First-principles data

With HSE, we obtain for Al3 Ru1 Ta1 Ti1 (Amm2) a lowest zone-centre optic mode frequency (negative when imaginary) of 96.82 cm^-1.

With r²SCAN, we obtain for Ag1 Pd1 Pt1 Zn1 (I4/mmm) a lowest zone-centre optic mode frequency (negative when imaginary) of 85.71 cm^-1.

With PET-OMat-S (machine-learned potential), we obtain for GaAl3N3P (Amm2) a lowest zone-centre optic mode frequency (negative when imaginary) of 115.7 cm^-1.

Calculations on Cu1 S1 Te2 (Cm) with GGA-PBEsol yield a lowest zone-centre optic mode frequency (negative when imaginary) of 55.55 cm^-1.

With HSE12s, we obtain for Ru3 Sc2 Sn1 (Cmmm) a lowest zone-centre optic mode frequency (negative when imaginary) of 127.1 cm^-1.

Calculations on Al4 Hf1 Ni2 Pt1 (R3m) with SevenNet-0 (machine-learned potential) yield a lowest zone-centre optic mode frequency (negative when imaginary) of 68.56 cm^-1.

Calculations on K2NiF4-type rubidium tetrafluorozincate with GGA-PBEsol yield a lowest zone-centre optic mode frequency (negative when imaginary) of 75.71 cm^-1.

With PET-OMAD-S (machine-learned potential), we obtain for Bi4 Cd1 Ga4 Se1 (R3m) a lowest zone-centre optic mode frequency (negative when imaginary) of 18.93 cm^-1.

Calculations on ordered AlP0.2As0.8 (Imm2) with r²SCAN yield a lowest zone-centre optic mode frequency (negative when imaginary) of 81.60 cm^-1, an average κ_L at 300 K of 51.89 W/(m K) and a mean phonon thermal conductivity κ_ph at 300 K, excluding phonon-isotope scattering of 51.89 W/(m K).

With PET-MAD-S 1.6 (machine-learned potential), we obtain for θ-tantalum nitride (biaxial ε_∥ = +1.5%, (10-10) plane) a lowest zone-centre optic mode frequency (negative when imaginary) of 455.2 cm^-1.

Calculations on Hg2 Mg1 S1 Te2 (P3m1) with SG4 yield a lowest zone-centre optic mode frequency (negative when imaginary) of 19.05 cm^-1.

With r²SCAN, we obtain for Rb2PdF3I (Amm2) a lowest zone-centre optic mode frequency (negative when imaginary) of 38.05 cm^-1.

Calculations on C1 Ge4 Si3 (Pm) (biaxial ε_∥ = -1.2%, (100) plane) with r²SCAN yield a lowest zone-centre optic mode frequency (negative when imaginary) of 61.77 cm^-1.

Calculations on alpha-tin monosulfide (biaxial ε_∥ = -2.4%, (010) plane) with PET-OMat-S (machine-learned potential) yield a lowest zone-centre optic mode frequency (negative when imaginary) of 33.97 cm^-1, an average κ_L at 300 K of 1.651 W/(m K) and a mean phonon thermal conductivity κ_ph at 300 K, excluding phonon-isotope scattering of 1.670 W/(m K). Experiment gives unstrained SnS (Pnma) a thermal conductivity of 3.03 W/(m K) (single crystal, 298 K, lattice part, before Se alloying).

Calculations on tetragonal yttrium dicarbide (uniaxial [110] strain of +2%) with CHGNet 0.3.0 (machine-learned potential) yield a lowest zone-centre optic mode frequency (negative when imaginary) of 72.54 cm^-1.

Calculations on In6 Zr1 (Fm-3m) with MACE-MPA-0 (machine-learned potential) yield a lowest zone-centre optic mode frequency (negative when imaginary) of 33.67 cm^-1.

Calculations on Rh2IrSb (I4/mmm) with GGA-PBEsol yield a lowest zone-centre optic mode frequency (negative when imaginary) of 104.5 cm^-1.

Calculations on Bi1 Br6 Cs1 Sr1 (P312) (biaxial ε_∥ = -0.8%, (11-20) plane) with GGA-PBEsol yield a lowest zone-centre optic mode frequency (negative when imaginary) of 10.99 cm^-1, an orientationally averaged electronic relative permittivity ε_r,∞ of 3.140 and a mean long-wavelength refractive index of 1.772.

With r²SCAN, we obtain for Ca1 Hf2 N4 Sr1 (P4mm) a lowest zone-centre optic mode frequency (negative when imaginary) of -60.27 cm^-1.

Calculations on Gd3GaC (Pm-3m) with GGA-PBEsol yield a lowest zone-centre optic mode frequency (negative when imaginary) of 45.01 cm^-1.

With PET-OMAD-S (machine-learned potential), we obtain for Ag1 As1 Cu2 Te4 (I-42m) a lowest zone-centre optic mode frequency (negative when imaginary) of 31.39 cm^-1.

With AM05, we obtain for Ag5 O3 Zr1 (P31m) a lowest zone-centre optic mode frequency (negative when imaginary) of 56.74 cm^-1.

With GGA-PBEsol, we obtain for γ-lithium metaborate a lowest zone-centre optic mode frequency (negative when imaginary) of 303.9 cm^-1, an average κ_L at 300 K of 32.97 W/(m K), a lattice thermal conductivity perpendicular to the c axis at 300 K of 32.23 W/(m K), a c-axis component of the lattice thermal conductivity tensor at 300 K of 34.44 W/(m K) and a mean phonon thermal conductivity κ_ph at 300 K, excluding phonon-isotope scattering of 34.02 W/(m K).

Calculations on Cs2 Li4 P1 Sb1 (Pmm2) with HSEsol+SOC yield a lowest zone-centre optic mode frequency (negative when imaginary) of 28.69 cm^-1.